Simulation summary

crystal & symmetry & theory & result & observed \\
\hline
AgCsF$_{3}$ & I4/mcm & HSE06 & calculated band gap 1.97 eV & - \\
BPd$_{2}$RhSr & P4/mmm & r²SCAN & interband ε2 (3 eV) 9.9; interband ε2 (5 eV) 4.3 & - \\
KPbCuCl6 & C2 & r²SCAN+rVV10 & distance to the next valence band of its spin 0.46 eV & - \\
olivine Co$_{2}$O$_{4}$Si & - & r²SCAN+rVV10 & spin moment of Co 2.57 μB & ordered moment 3.86 μB (olivine, single crystal, for Co, 2.5 K, Co1 site (0,0,0), total moment, single-crystal neutron diffraction) \\